Simulation summary

At the GGA-PBE level, LaSc$_{3}$ [P6$_{3}$/mmc] shows a volume of the unit cell of 222.6 Å³ and a number of atoms in the cell of 8.
At the PET-MAD-S 1.6 (machine-learned potential) level, TiSn3O8 [Immm] shows a volume of the unit cell (24 atoms) of 280.4 Å³.
At the BLYP level, Rb2CuVS4 [Fddd] shows a cell volume V (64 atoms) of 1930 Å³.
According to r²SCAN, TaSiAs [P4/nmm] has a unit cell volume (6 atoms) of 96.48 Å³ and a volume per atom of 16.08 Å³.
At the MACE-MPA-0 (machine-learned potential) level, Lu$_{4}$AuCu$_{2}$Ga [R$\bar{3}$m] shows a unit cell volume (hexagonal axes) of 498.4 Å³ and a number of formula units Z of 3.
According to r²SCAN+rVV10, Ag2In2TeSe3 [C2] has a cell volume of 463.5 Å³ and a number of formula units Z of 2.
At the r²SCAN level, Fe2(NH3)2S3 [R32] shows a unit-cell volume (hexagonal axes) of 579.5 Å³, a number of atoms in the cell of 39 and a volume per atom of 14.86 Å³.
At the r²SCAN level, Fe$_{3}$Ir [P4/mmm] shows a unit-cell volume (Z = 1) of 50.96 Å³ and a volume per atom of 12.74 Å³.
According to r²SCAN+rVV10, PbSnO$_{2}$ [P4/nmm] has a unit cell volume of 149.1 Å³ and a number of formula units Z of 2.
According to PET-OMat-S (machine-learned potential), Mg$_{2}$CdZnS$_{4}$ [P1] has a cell volume V of 553.2 Å³ and a number of formula units Z of 3.
At the GGA-PBEsol level, Mg$_{3}$Au$_{4}$Al [P4/mmm] shows a unit cell volume (Z = 1) of 135.4 Å³ and a volume per atom of 16.92 Å³.
According to GGA-PBEsol, HfRhPt [Imm2] has a volume of the conventional unit cell (Z = 2) of 96.96 Å³ and a volume per atom of 16.16 Å³.
According to GGA-PBEsol, CuAu$_{5}$ [Cmmm] has a volume of the conventional unit cell of 193.9 Å³ and a number of atoms in the cell of 12.
According to r²SCAN+rVV10, ordered Sn$_{0.5}$Si$_{0.5}$PbO$_{4}$ [Cmm2] has a unit cell volume of 280.1 Å³ and a number of atoms in the cell of 24.
At the HSE level, AgAuSn$_{4}$Bi$_{6}$ [P1] shows a volume of the conventional unit cell of 446.1 Å³, a number of formula units Z of 1 and a volume per atom of 37.18 Å³.
At the r²SCAN+rVV10 level, podlesnoite (BaCa$_{2}$(CO$_{3}$)$_{2}$F$_{2}$) shows a volume of the conventional unit cell (Z = 4) of 675.0 Å³ and a volume per atom of 12.98 Å³.
At the GGA-PBEsol level, CdMg$_{2}$SeTe$_{2}$ [P3m1] shows a cell volume V of 186.9 Å³ and a number of formula units Z of 1.
At the N12 level, PbTe$_{2}$ [I4/mcm] shows a unit cell volume of 390.6 Å³, a number of formula units Z of 4 and a volume per atom of 32.55 Å³.
According to HSE, CaSnGeO$_{5}$ [C2/c] has a volume of the conventional unit cell of 413.4 Å³ and a number of formula units Z of 4.
At the HSE level, Ta2Ru2GaAl [Amm2] shows a cell volume V of 180.5 Å³ and a number of formula units Z of 2.
At the HSE level, Hf3TiC4 [P4/mmm] shows a unit-cell volume (8 atoms) of 95.44 Å³.
According to DFT-LDA, B2NAs [P-3m1] has a volume of the unit cell (8 atoms) of 90.73 Å³.
According to HSE, K2NaSnOF5 [I4mm] has a unit cell volume (20 atoms) of 320.1 Å³.
According to GGA-PBEsol, FePtNi$_{6}$ [P4/mmm] has a cell volume (Z = 1) of 89.51 Å³.